Calculated properties

* PdPt2As in Cmcm: r2SCAN ε′(633 nm) -2.4, ε2 at 633 nm 23
* YSc3 in Imm2: r2SCAN spontaneous magnetization 0.29 T, spin polarization ratio at the Fermi level -10 %
* Ca3Ga3TaSi2O14 in P321: r2SCAN maximum longitudinal piezoelectric modulus e 0.21 C/m2, maximum longitudinal piezoelectric strain coefficient 2.7 pC/N, maximum shear piezoelectric response d_shear 38.2 pC/N, absolute value of the hydrostatic piezoelectric charge coefficient 0.0 pC/N, piezoelectric voltage constant g33 maximized over crystal orientation 12.0 mV m/N, largest squared thickness coupling factor 0.1 %
* Y2BiInTa2O12 in P2/c: PBEsol G 58 GPa, modulus of elasticity in tension 149 GPa
* BiTiBO5 in C2/c: r2SCAN (remark: has imaginary modes; without LO-TO splitting) highest phonon wavenumber at q = 0 (without LO–TO splitting) 925 1/cm
* LiCa2RuO6 in I4/m, +0.8% uniaxial strain parallel to [110]: HSE06 (remark: doubtful: the cells may differ in a second way, such as a distortion that only some of them made, so their differences needn't come from the stated change) calculated E_gap 0.63 eV
* Y3ZnIn3Ge2 in P-62m: r2SCAN cell volume per atom 22.4 A^3/atom
* KCrW2O8 in P-3m1: r²SCAN+U density-of-states mass of conduction electrons 4.7 m₀, NC (300 K) 2.5e+20 per cm³, energy separation to the next conduction band of the same spin 0.01 eV, hole eff. mass 5.0 m₀, valence band DOS mass 10 m₀, effective density of states in the valence band at 300 K 8.1e+20 per cm³
* WMoSe4 in Cmm2: r²SCAN and r²SCAN+rVV10 electronic part of the relative permittivity (εel) 12.0, ionic dielectric constant ε_ion 0.22, optical index n 3.46, birefringence 1.408, below-gap reflectance 0.305, electronic polarizability volume 23.7 Å³ per formula unit
* skutterudite IrAs3, Sn replacing As (SnAs): HSE06 transition level ε(0/-) measured from the VBM 0.00 eV, transition level ε(0/-) measured down from the CBM 0.75 eV
* Fd-3m ZrW2(111) on C2/c Ta2O5(100): r²SCAN+rVV10 (remark: this method failed a lab check: work of separation) work of separation 2.86 J m-2
* YAgTe2 in P-421m, Y monovacancy (VY), Δμ at the growth limit of lowest defect ΔHf: r²SCAN+rVV10 with HSE06 band edges formation energy at the VBM for charge state +1 2.04 eV, formation energy at the VBM for charge state -2 2.59 eV, formation energy at the VBM for charge state -3 2.79 eV
* Hf2TaAlC3 in R3m, neutral Al monovacancy (VAl), 28-atom cell, chemical potentials of the pure elements: MS-PBEl (remark: doubtful: it includes the strain energy of another functional's geometry) E_form 3.99 eV
* ScPd5Te in P4/mmm: r2SCAN principal component of the electric field gradient at the scandium site 0.25 ×10²¹ V/m², η of the EFG at Sc 0.00, magnitude of the Sc quadrupole coupling constant 1.31 MHz, highest nuclear quadrupole resonance frequency of scandium 0.282 MHz, principal component of the electric field gradient at the tellurium site 10.4 ×10²¹ V/m², η of the EFG at Te 0.00
* NiSnF6 in R-3: PBEsol calculated largest spacing between adjacent energy levels near the Fermi level 1.240 eV, calculated HOMO-LUMO gap 1.240 eV
* Nb3Se4 in P63/m: r2SCAN ħΩ_p 1.7 eV, r.m.s. band velocity at the Fermi level 0.21 ×10⁶ m/s, Allen–Dynes logarithmically averaged phonon energy 16 meV, root-mean-square phonon energy ħω_2 weighted by electron–phonon coupling 20 meV, λ⟨(ħω)²⟩ 280 meV², phonon energy at 50% of the integrated e-ph coupling strength λ 16 meV